Calculated properties

Compound	Symmetry	expt.	Functional	Lattice vibrational entropy at 50 K [J/(mol K)]	Lattice vibrational entropy at 100 K [J/(mol K)]	Lattice vibrational entropy at 200 K [J/(mol K)]	Lattice vibrational entropy at 298 K [J/(mol K)]	Lattice vibrational entropy at 600 K [J/(mol K)]	Lattice vibrational entropy at 1000 K [J/(mol K)]
Cs₃B₆H₁₂Se₄Br	P6₃mc, No. 186	-	r2SCAN	114	231	398	523	814	1076
ZnCaSrAs₂	Cmc2₁, No. 36	-	r2SCAN+rVV10	20.0	65.0	135.5	182.0	267.0	330.5
Sr₂BaS₃	P3̄m1, No. 164	-	r2SCAN+rVV10	22.2	73.8	157.2	212.4	314.4	390.0
Lu₄Ba₃O₉	R3, No. 146	-	r2SCAN	53	150	320	446	702	901
bismuth metaphosphate (BiP₃O₉)	P2₁/c, No. 14	-	r2SCAN	22	68	156	229	399	547
SnSr₂O₂S₂	C2/m, No. 12	-	r2SCAN	19.6	64.4	142.8	200.9	314.3	401.8
MgAg₂GeS₄	Pmn2₁, No. 31	-	r2SCAN	47.2	106.4	202.4	271.2	403.2	504.0
Eu2Sn2O7	Fd-3m	-	r2SCAN	14	57	150	228	396	530
HoTaO4	P2/c	-	r2SCAN	8.4	31.2	79.2	120.0	209.4	282.0
RbTiBr3	P-1	-	r2SCAN+U+rVV10	51.5	109.5	185.5	233.0	318.5	382.0
STGS (Sr₃Ga₃TaSi₂O₁₄)	P321, No. 150	-	r2SCAN	34	126	306	458	789	1063
AlScMnS₄	Imma, No. 74	-	r2SCAN	12.6	50.4	127.4	186.2	300.3	387.8
Cu2NiO4	C2/c	-	r2SCAN+U	5.6	26.6	77.7	124.6	228.2	312.9
FeKH₄P₄O₁₄	P1̄, No. 2	-	r2SCAN+U+rVV10	29	94	228	346	629	888
Pt₂GdSi₂	P4/nmm, No. 129	-	r2SCAN	24.5	65.5	128.5	172.5	255.5	318.5
CH3KN2O	Pbca	-	r2SCAN+rVV10	12.0	39.2	83.2	117.6	199.2	275.2
KV(SO4)2	C2/m	-	r2SCAN+U	22	67	152	222	383	521
AlCl₄	C2/m, No. 12	-	r2SCAN+rVV10	29.0	64.0	122.5	164.5	246.5	309.0
RbCrCl3	P-1	-	r2SCAN+U+rVV10	33.5	81.5	151.0	197.0	282.0	345.0
Pt₂TlS₃	P3̄m1, No. 164	-	r2SCAN	40.2	85.2	157.2	208.8	307.8	382.8
neodymium diselenide (NdSe₂)	P2₁/c, No. 14	-	r2SCAN+rVV10	14.7	45.0	89.1	117.6	168.9	207.0
SnSc₃K₃S₈	R3̄m, No. 166	-	r2SCAN	36	134	316	448	699	888
SnBa₃P₃	P2₁/c, No. 14	-	r2SCAN+rVV10	49.0	119.7	219.1	284.2	403.2	491.4
ZrBa₄Se₆	R3̄c, No. 167	-	r2SCAN+rVV10	75	198	365	471	660	800
VNiO₄	C2/m, No. 12	-	r2SCAN+U	4.2	19.8	62.4	100.8	187.8	259.8
Cs3Ca2MgCl9	P-3m1	-	r2SCAN+rVV10	110	261	474	614	868	1058
ScSe₂	C2/m, No. 12	-	r2SCAN	12.6	38.1	79.2	106.5	157.5	195.3
Ga₂P₃O₉F₃	P6₃/m, No. 176	-	r2SCAN	22	78	194	292	518	714
Ce₂CN₄	P3̄m1, No. 164	-	r2SCAN	9.1	37.1	95.9	143.5	243.6	325.5
Ca₅SrS₆	C2/m, No. 12	-	r2SCAN	19	92	241	348	548	700
triclinic CuWO4	P-1	standard entropy 129 J/(mol K) (298 K)	r2SCAN	8.4	29.4	75.6	115.2	202.8	274.8
CuPd₃	Pm3̄m, No. 221	-	r2SCAN	13.2	47.6	104.0	140.8	208.8	259.6